Computed values

CsCdAs in P6₃/mmc, No. 194 by r²SCAN => K0 28 GPa